Computed values

Within r²SCAN, LaRhAl11 [C2/m] is found to have a field gradient Vzz (La) of -2.37 ×10²¹ V/m², a field gradient's asymmetry (La) of 0.18, a quadrupole coupling size (La) of 11.8 MHz, a highest NQR line (La) of 2.52 MHz, a field gradient Vzz (Rh) of 0.96 ×10²¹ V/m² and a field gradient's asymmetry (Rh) of 0.04.
monoclinic P4Ti [C2/c] was studied in r²SCAN, where its field gradient Vzz (Ti) equals 2.15 ×10²¹ V/m², its field gradient's asymmetry (Ti) equals 0.29, its quadrupole coupling size (Ti) equals 12.8 MHz and its highest NQR line (Ti) equals 2.73 MHz.
rhombohedral KPd2Se3 [R-3m] was studied in r2SCAN+rVV10, where its field gradient Vzz (K) equals -1.29 ×10²¹ V/m², its field gradient's asymmetry (K) equals 0.00, its quadrupole coupling size (K) equals 1.88 MHz, its highest NQR line (K) equals 0.939 MHz, its field gradient Vzz (Se) equals -7.52 ×10²¹ V/m² and its field gradient's asymmetry (Se) equals 0.57.
Within r²SCAN, LaRu2SnP [P4/nmm] is found to have a field gradient Vzz (P) of -3.38 ×10²¹ V/m² and a field gradient's asymmetry (P) of 0.00.
LiCrV(PO4)2(OH)2 [P1] was studied in r2SCAN+U, where its field gradient Vzz (Li) equals 0.164 ×10²¹ V/m², its field gradient's asymmetry (Li) equals 0.52, its quadrupole coupling size (Li) equals 0.159 MHz, its highest NQR line (Li) equals 0.083 MHz, its field gradient Vzz (Cr) equals -0.58 ×10²¹ V/m² and its field gradient's asymmetry (Cr) equals 0.87.
Within r²SCAN, cubic Laves phase Co2Yb is found to have a field gradient Vzz (Yb) of 0.00 ×10²¹ V/m², a field gradient Vzz (Co) of -1.57 ×10²¹ V/m², a field gradient's asymmetry (Co) of 0.00, a quadrupole coupling size (Co) of 16.0 MHz and a highest NQR line (Co) of 3.42 MHz.
monoclinic C3Mo2ScY [Cm] was studied in r²SCAN, where its field gradient Vzz (Y) equals -7.65 ×10²¹ V/m², its field gradient's asymmetry (Y) equals 0.08, its field gradient Vzz (Sc) equals -3.03 ×10²¹ V/m², its field gradient's asymmetry (Sc) equals 0.47, its quadrupole coupling size (Sc) equals 16.1 MHz and its highest NQR line (Sc) equals 3.38 MHz.
Ru2TaSi [I4/mmm] was studied in r²SCAN, where its field gradient Vzz (Ru) equals 3.12 ×10²¹ V/m², its field gradient's asymmetry (Ru) equals 0.00, its quadrupole coupling size (Ru) equals 34.7 MHz, its highest NQR line (Ru) equals 10.4 MHz, its field gradient Vzz (Ta) equals -1.45 ×10²¹ V/m² and its field gradient's asymmetry (Ta) equals 0.00.